According to r2SCAN, Mg3Zn5O8 (Pm) has a direction-averaged hole mass m_h (harmonic mean) of 0.854 m_e. At the optB88-vdW level, Cd₃ZnTe₂Se₂ (C2, No. 5) shows a direction-averaged hole mass m_h (harmonic mean) of 0.149 m_e. According to PBEsol+SOC, the sodium calcium phosphide NaCaP (P4/nmm, No. 129) (remark: doubtful) has a direction-averaged hole mass m_h (harmonic mean) of 3.313 m_e. According to PBEsol, the beryllium mercury tin selenide BeHgSnSe₄ (I-4, No. 82) has a direction-averaged hole mass m_h (harmonic mean) of 0.177 m_e, a G_Hill of 18.95 GPa, an aggregate Young's modulus Y (VRH) of 48.77 GPa, a C11 of 53.56 GPa and a C12 of 24.76 GPa. According to vdW-DF2, chalcopyrite silver aluminum sulfide (I-42d, No. 122) (+3% [110]/[001] shear strain) has a direction-averaged hole mass m_h (harmonic mean) of 1.401 m_e, a strain energy of 1.620 meV/atom and a shear stress component of 0.755 GPa. According to SCAN, the lithium tantalum bismuth oxide Li₆TaBiO₈ (Fmm2, No. 42) (remark: doubtful) has a direction-averaged hole mass m_h (harmonic mean) of 2.679 m_e. According to optB88-vdW, BaSrSTe (R3m, No. 160) has a direction-averaged hole mass m_h (harmonic mean) of 0.457 m_e. According to PBEsol, Ga2S5 (I4/m) (remark: doubtful) has a direction-averaged hole mass m_h (harmonic mean) of 0.758 m_e. According to r2SCAN, the cadmium chromium titanium oxide CdCr₂TiO₆ (R3, No. 146) has a direction-averaged hole mass m_h (harmonic mean) of 2.454 m_e, a G_Hill of 86.85 GPa, an aggregate Young's modulus Y (VRH) of 228.2 GPa, a C11 of 346.6 GPa, a C12 of 173.3 GPa and a C13 of 138.0 GPa. At the LAK level, SnZrSi₂O₇ (C2, No. 5) (remark: doubtful) shows a direction-averaged hole mass m_h (harmonic mean) of 2.023 m_e. At the PBEsol level, Ti3Si5C8 (P3m1) shows a direction-averaged hole mass m_h (harmonic mean) of 0.509 m_e, a G_Hill of 82.20 GPa, an aggregate Young's modulus Y (VRH) of 216.4 GPa, a C11 of 375.1 GPa and a C12 of 115.3 GPa. At the PBEsol level, Ge₆TeS₅ (Cm, No. 8) (remark: doubtful: the gap is so narrow that the bands may be inverted) shows a direction-averaged hole mass m_h (harmonic mean) of 0.172 m_e. At the rMGGAC level, thallium tungstate (I-42m, No. 121) shows a direction-averaged hole mass m_h (harmonic mean) of 0.954 m_e. At the WC level, Rb₃Cl₂Br (P-3m1, No. 164) (remark: doubtful) shows a direction-averaged hole mass m_h (harmonic mean) of 2.598 m_e. According to LDA, LiBrF₄ (I-4, No. 82) has a direction-averaged hole mass m_h (harmonic mean) of 5.155 m_e. According to PBEsol, LiInS2 (I41/amd) (remark: doubtful) has a direction-averaged hole mass m_h (harmonic mean) of 0.651 m_e. At the rev-vdW-DF2 level, the zinc indium oxide Zn₂In₂O₅ (R3m, No. 160) shows a direction-averaged hole mass m_h (harmonic mean) of 2.023 m_e. According to r2SCAN, the rubidium sodium sulfide RbNaS (F-43m, No. 216) (remark: doubtful) has a direction-averaged hole mass m_h (harmonic mean) of 2.732 m_e. According to r2SCAN, Au2GaAlO4 (Pmma) has a direction-averaged hole mass m_h (harmonic mean) of 0.649 m_e. At the r2SCAN level, AuInAt₄ (I-4, No. 82) shows a direction-averaged hole mass m_h (harmonic mean) of 0.530 m_e. At the r2SCAN level, MgZn6Se5Te2 (R3m) (+1.6% biaxial strain in the (0001) plane) shows a direction-averaged hole mass m_h (harmonic mean) of 0.400 m_e, a strain energy of 4.135 meV/atom and a mean biaxial stress (tension positive) of 1.718 GPa. At the vdW-DF-C09 level, the lithium tantalum oxide Li₇TaO₆ (R3, No. 146) (+3% [11-20]/[1-100] shear strain) shows a direction-averaged hole mass m_h (harmonic mean) of 1.173 m_e, a strain energy of 1.268 meV/atom and a shear stress component of 1.434 GPa. At the r²SCAN+SOC level, ScB2N3 (P63/m) shows a direction-averaged hole mass m_h (harmonic mean) of 1.104 m_e. At the r2SCAN level, C₁₀H₆P₄O₄ (Fmmm, No. 69) shows a direction-averaged hole mass m_h (harmonic mean) of 0.209 m_e.